Calculations on anatase (titanium dioxide) with PET-OMAD-S (machine-learned potential) yield a unit cell volume (Z = 4) of 135.5 Å³ and a volume per atom of 11.29 Å³. Calculations on Ge1 O4 Sn1 (P21/c) with r2SCAN yield a unit cell volume of 117.5 Å³ and a number of formula units Z of 2. With SevenNet-l3i5 (machine-learned potential), we obtain for ScRhNiIn (Imm2) (remark: doubtful) a unit cell volume of 130.1 Å³ and a number of formula units Z of 2. With optB88-vdW, we obtain for I3 K2 Na1 (P-3m1) a unit cell volume (Z = 1) of 238.7 Å³. Calculations on Ba1 O8 P2 Te1 (R32) with r2SCAN yield a unit cell volume (hexagonal axes) of 496.8 Å³ and a number of atoms in the cell of 36. With r2SCAN+SOC, we obtain for La1 Mg1 Y1 (I4mm) a unit cell volume (Z = 8) of 753.8 Å³. Calculations on Bi2TaNbO8 (C2) with r2SCAN yield a unit cell volume (24 atoms) of 315.6 Å³. With MACE-MPA-0 (machine-learned potential), we obtain for MgLiCuSnS4 (I-4) a unit cell volume of 347.6 Å³ and a number of formula units Z of 2. Calculations on Ag1 In1 Si1 (I4mm) with PW91 yield a unit cell volume of 120.0 Å³ and a number of atoms in the cell of 6. Calculations on BaNd2CoS5 (I4/mcm) with r2SCAN yield a unit cell volume (36 atoms) of 839.9 Å³ and a volume per atom of 23.33 Å³. Calculations on Mg7 Pd1 (P21/m) with r2SCAN yield a unit cell volume of 322.9 Å³ and a number of atoms in the cell of 16. With revPBE, we obtain for copper(I) azide (I41/a) a unit cell volume of 1052 Å³ and a number of formula units Z of 8. Calculations on ZrMo2O8 (Pmn21) with SevenNet-0+D3(BJ) (machine-learned potential) yield a unit cell volume (Z = 2) of 410.6 Å³. With SevenNet-l3i5 (machine-learned potential), we obtain for C4 Hf1 Si1 Ta2 (R3m) a unit cell volume (hexagonal axes) of 264.6 Å³ and a number of formula units Z of 3. With r2SCAN, we obtain for La2 Na1 O11 Ta3 (Pn-3) a unit cell volume of 889.4 Å³ and a number of formula units Z of 4. Calculations on Al4 Sn9 Sr7 (Fmm2) with r2SCAN yield a unit cell volume (Z = 4) of 2488 Å³. Calculations on Cr3 Nb2 Ni7 P11 S2 (P3m1) with r2SCAN yield a unit cell volume (Z = 1) of 342.2 Å³. With r2SCAN+U, we obtain for Ba3 Nb1 Ni2 O9 (Cm) a unit cell volume (30 atoms) of 409.8 Å³ and a volume per atom of 13.66 Å³. With r2SCAN+rVV10, we obtain for B4 Ca1 Ir3 (P63/m) a unit cell volume (16 atoms) of 176.2 Å³ and a volume per atom of 11.01 Å³. Calculations on Mn1 O6 Sr1 Te1 (P312) with PET-OMat-S (machine-learned potential) yield a unit cell volume (Z = 1) of 126.0 Å³ and a volume per atom of 14.00 Å³. With HSE06, we obtain for Hf1 O4 V2 (Imma) a unit cell volume of 291.2 Å³, a number of atoms in the cell of 28 and a volume per atom of 10.40 Å³. With LDA, we obtain for PtSi (P4/nmm) a unit cell volume (4 atoms) of 56.40 Å³. With r2SCAN+U, we obtain for Mn7 O18 Si2 (P42/mnm) a unit cell volume of 481.1 Å³ and a number of atoms in the cell of 54. With vdW-DF-cx, we obtain for SrNiAgSi2 (F222) a unit cell volume of 363.5 Å³, a number of atoms in the cell of 20 and a volume per atom of 18.17 Å³.